Calculated properties

Compound	Symmetry	Case	Theory	Remark	Result	measured
stillwellite-type BaBAsO₅(101̄0) slab	-	-	r²SCAN+rVV10	-	surface electron affinity at the semilocal level 2.72 eV; surface semilocal IP 7.27 eV	-
ScSbSe₂Te	Cm	sheet, 3 monolayers	r²SCAN+D3(BJ)	-	cleavage energy E_cl 0.35 J/m2	-
Ag₂ScSi₂	I4/mmm	-	r²SCAN	-	average Bader volume per Sc atom 12.5 Å³; average Bader volume per Ag atom 18.4 Å³; average Bader volume per Si atom 18.9 Å³	-
RhSr₂SbO₆	P2₁/c	V_O, 4e (0.25, 0.72, 0.46), under optimal growth conditions for forming this defect	r²SCAN with HSE06 band edges	further charges may be stable	formation energy E_f of the defect with charge 0 for a Fermi level at the top of the valence band 2.01 eV; formation energy E_f of the defect with charge -1 for a Fermi level at the top of the valence band 3.73 eV; formation energy E_f of the defect with charge -2 for a Fermi level at the top of the valence band 6.37 eV	-
RuCa₃N₃	P6₃/m	-	r²SCAN	-	net magnetic moment μ 0.00 Bohr magnetons per atom	-
Ag₅La	F4̄3m	-	r²SCAN	-	cell volume per atom 20.5 Å³/atom	-
Ag4TiSe4	I-42m	-	r²SCAN+rVV10	-	⟨q_Bader⟩(Ag) 0.32 e; ⟨q_Bader⟩(Ti) 1.61 e; ⟨q_Bader⟩(Se) -0.72 e	-
NbAs (001) (I4₁md) on ZrMo₂ (100) (Fd3̄m)	-	-	r²SCAN+rVV10	-	d_min (film–substrate) 2.50 Å	-
TiRuZn	I4mm	-	r²SCAN	-	d_NN(Ti–Ru) 2.58 Å; d_NN(Ru–Zn) 2.68 Å	-
RuLaSi₃	I4mm	-	r²SCAN	-	energy of the highest-frequency phonon mode 49 meV	-
BiNa₃O₄	P2/c	-	r²SCAN	-	heat of formation -1.53 eV/atom	formation enthalpy -288 kcal/mol (298 K)
ordered Mg₀.₁₂₅Cd₀.₈₇₅Te	F4̄3m	-	r²SCAN+rVV10	-	F_vib including zero-point energy at 50 K 18 meV atom⁻¹; F_vib including zero-point energy at 100 K 10 meV atom⁻¹; F_vib including zero-point energy at 200 K -21 meV atom⁻¹; F_vib including zero-point energy at 298 K -64 meV atom⁻¹; F_vib including zero-point energy at 600 K -239 meV atom⁻¹; F_vib including zero-point energy at 1000 K -531 meV atom⁻¹	-
GaInCu₂Te₄	I4̄2m	-	r²SCAN+SOC	The undoped crystal's own electrons and holes change the coefficient by 10 μV/K or more up to 10¹⁸ per cm³ at 300 K, up to 10¹⁹ at 600 K and up to 10²⁰ at 900 K, and the second set's often at heavier doping and lower temperature too. Those values, of which some even have their sign reversed, hang on the gap, and on giving electrons and holes the same relaxation time. r2SCAN usually makes a gap too narrow. HSE06 gives these bands a gap of 0.62 eV	intrinsic electron or hole concentration at 300 K 4.4e+17 cm⁻³; intrinsic electron or hole concentration at 600 K 5e+18 cm⁻³; intrinsic electron or hole concentration at 900 K 1.6e+19 cm⁻³	-
Zn₃Mn₄Ti₂C₃	C2/c	-	r²SCAN	-	average Bader volume per Ti atom 10.1 Å³; average Bader volume per Mn atom 10.6 Å³; average Bader volume per Zn atom 16.6 Å³; average Bader volume per C atom 10.7 Å³	-
OsO₂Br₂	I4/mmm	-	HSE06	-	calculated electronic band gap 0.00 eV	-
Cd₇MoAs₁₆	I222	-	HSE06	-	calculated electronic band gap 0.57 eV	-
AgBS₂	I4̄2d	-	LAK	-	cell volume per atom 16.8 Å³/atom	-
BiLaSrBaO₆	P1̄	electrons	r²SCAN+SOC	-	thermopower S with 1e+18 carriers/cm³ at 900 K -658 uV/K; thermopower S with 1e+19 carriers/cm³ at 900 K -460 uV/K; thermopower S with 1e+20 carriers/cm³ at 900 K -270 uV/K; thermopower S with 1e+21 carriers/cm³ at 900 K -110 uV/K	-
Nb on top of Ge (110)	-	-	r²SCAN	-	interfacial energy 0.385 J/m2	-
CaFI	P4/nmm	-	PET-MAD-S 1.6 (machine-learned potential)	-	softest optical mode frequency at q = 0 (negative if unstable) 55.10 cm^-1	-
VCrMgS₄	Imma	-	r²SCAN	-	heat of formation -1.27 eV/atom	-
AuAg₂GeSe₄	I4̄	-	r²SCAN+rVV10	-	CIE L* 53; a* coordinate in CIELAB color space 6; color parameter b* -3; CIELAB chroma C* 7	-
InLiRb₂P₂	Ibam	-	HSE06	-	calculated lowest direct bandgap 2.02 eV; calculated E_g (with SOC) 1.94 eV	-
SnIn₄Se₈	R3m	-	r²SCAN+rVV10	-	modulus of rigidity (G) 16.2 GPa; modulus of elasticity 43.6 GPa; Poisson ratio 0.35; ρ_calc 5.75 g cm⁻³; incompressibility K 47.9 GPa; A^U 3.4	-